DFT results

Calculations on Zn2Ag2LaMg (P-3m1) with rev-vdW-DF2 yield a unit cell volume of 124.7 Å³ and a number of atoms in the cell of 6.
With LDA, we obtain for NiSi2 (Fm-3m) a cell volume V of 153.8 Å³, a number of formula units Z of 4 and a volume per atom of 12.82 Å³.
Calculations on AgLiB2O4 (I-4) with revTPSS yield a cell volume V (Z = 2) of 136.9 Å³.
With BEEF-vdW, we obtain for r-BN (remark: doubtful: it relaxed to a cell whose proportions differ from the given one's by over 8%) a cell volume V (hexagonal axes) of 59.29 Å³ and a number of formula units Z of 3.
With PBE, we obtain for BeB2O4 (P21/m) a unit cell volume of 102.2 Å³ and a number of atoms in the cell of 14.
With rev-vdW-DF2, we obtain for Ga2SSeTe (Pm) a unit-cell volume (10 atoms) of 248.4 Å³ and a volume per atom of 24.84 Å³.
Calculations on BiSc2Te (C2/m) with HISS+SOC yield a unit cell volume (8 atoms) of 207.1 Å³ and a volume per atom of 25.89 Å³.
Calculations on Ga2InScSe6 (Imm2) with HSE06 yield a cell volume V (Z = 4) of 1009 Å³.
Calculations on MnTiTe4 (P-3m1) with LDA yield a cell volume V of 148.8 Å³ and a number of formula units Z of 1.
Calculations on ZrHfSe2Te2 (P2/m) with vdW-DF3-opt2 yield a volume of the conventional unit cell of 165.2 Å³ and a number of formula units Z of 1.
Calculations on PbCa2Cl6 (P-31m) with r2SCAN+rVV10 yield a cell volume V of 258.4 Å³, a number of formula units Z of 1 and a volume per atom of 28.71 Å³.
Calculations on PbF4 (I4/mmm) with LDA yield a conventional cell volume of 132.0 Å³ and a number of formula units Z of 2.
With HSE06, we obtain for K2S (P42/mnm) a unit cell volume of 246.2 Å³, a number of atoms in the cell of 6 and a volume per atom of 41.03 Å³.
With PBE, we obtain for ULi3N3 (P-31m) a conventional cell volume of 165.1 Å³ and a number of formula units Z of 2.
Calculations on Cd3BeSTe3 (R3m) with TM yield a unit-cell volume (hexagonal axes, 24 atoms) of 689.7 Å³.
With r2SCAN+rVV10, we obtain for Rb5Au3O2 (Pbam) a unit cell volume of 578.4 Å³ and a number of atoms in the cell of 20.